Calculated properties

r²SCAN+U predicts that MnSe2O5 (Pbcn) has an energy separation to the next valence band of the same spin of 0.11 eV.